filled skutterudite BaFe4P12; r2SCAN; unit-cell volume (34 atoms): 489.9 Å³
ZnSnN2 [Pmc2_1, No. 26]; r2SCAN+rVV10; unit cell volume: 106.9 Å³; number of formula units Z: 2; volume per atom: 13.36 Å³
Mg2Zr7Pt [P4/mmm]; r2SCAN; volume of the conventional unit cell (10 atoms): 220.3 Å³
Ba3SrZn8Al2Sn6 [Fmm2, No. 42]; HSE06; volume of the unit cell (80 atoms): 1966 Å³; volume per atom: 24.57 Å³
ScGeSb [P4/nmm, No. 129]; PET-OMat-S (machine-learned potential); unit cell volume: 131.7 Å³; number of formula units Z: 2; volume per atom: 21.95 Å³
CaCdZnS3 [Cm, No. 8]; MS0; conventional cell volume: 303.6 Å³; number of formula units Z: 2
Sc2Ag2Al [Cmmm, No. 65]; PBEsol; unit cell volume (10 atoms): 187.7 Å³
RhO(OH) [Fdd2, No. 43]; r2SCAN; unit cell volume: 525.4 Å³; number of atoms in the cell: 64
CsSrSb [P4/nmm, No. 129]; r2SCAN; volume of the unit cell: 290.6 Å³; number of formula units Z: 2
GeSnS2Se2 [Cm, No. 8]; rVV10; unit-cell volume: 284.1 Å³; number of formula units Z: 2
Lu3Rh4Ge4 [Immm, No. 71]; r2SCAN; volume of the unit cell (22 atoms): 379.7 Å³
Sc3ZrN4 [Cmmm, No. 65]; r2SCAN; conventional cell volume (16 atoms): 184.5 Å³
Hg7SnP4Br6 [P213]; r2SCAN+rVV10; volume of the conventional unit cell: 1969 Å³; number of formula units Z: 4
ThHg [Pm-3m, No. 221]; r2SCAN; cell volume V: 55.90 Å³; number of formula units Z: 1
Ga2SiO4F2 [Pnma, No. 62]; r2SCAN; conventional cell volume (Z = 4): 370.8 Å³; volume per atom: 10.30 Å³
ScInN2 [R-3m, No. 166]; PET-OMat-S (machine-learned potential); unit cell volume (hexagonal axes): 147.3 Å³; number of formula units Z: 3
Cu2CdHfSe2Te2 [Fmm2, No. 42]; r2SCAN; volume of the unit cell (32 atoms): 866.4 Å³
In7PAs6 [R3m, No. 160]; MACE-MPA-0 (machine-learned potential); volume of the conventional unit cell (hexagonal axes, 42 atoms): 1228 Å³
MgLaCo2P2 [P-3m1, No. 164]; r2SCAN; cell volume V: 93.80 Å³; number of formula units Z: 1
Ag2ZnSiS2Se2 [P1, No. 1]; PBEsol; unit cell volume (Z = 1): 173.7 Å³
SrCu5 [F-43m, No. 216]; optB88-vdW; cell volume: 385.9 Å³; number of formula units Z: 4
ThB6 [Pm-3m]; PBEsol; volume of the conventional unit cell: 68.18 Å³; number of atoms in the cell: 7
TaNb7N12 [Pm, No. 6]; PBEsol; unit cell volume: 196.2 Å³; number of formula units Z: 1; volume per atom: 9.811 Å³
Sr2IrO5 [Pnma, No. 62]; r2SCAN; volume of the conventional unit cell: 433.0 Å³; number of formula units Z: 4
cubic CaTiO3 [Pm-3m, No. 221]; PW91; unit-cell volume: 58.42 Å³; number of formula units Z: 1
TaMo3 [Fm-3m, No. 225]; EAM (force field); volume of the conventional unit cell (16 atoms): 257.5 Å³; volume per atom: 16.09 Å³
TlYCu2F8 [I422, No. 97]; r2SCAN+U; cell volume V (24 atoms): 344.9 Å³
Al2TaC2 [Imm2, No. 44]; r2SCAN; volume of the conventional unit cell (Z = 2): 117.9 Å³; volume per atom: 11.79 Å³
Li3Be2GeSi [R3m, No. 160]; r2SCAN; unit cell volume (hexagonal axes): 286.0 Å³; number of formula units Z: 3
ZnBe3Te4 [Cm]; r2SCAN; cell volume (Z = 2): 385.0 Å³
Nb6MoW5 [Imm2, No. 44]; PBEsol; cell volume: 393.4 Å³; number of atoms in the cell: 24
SrMn2O4 [P2_1/m, No. 11]; r2SCAN+U+rVV10; unit cell volume: 178.2 Å³; number of formula units Z: 2; volume per atom: 12.73 Å³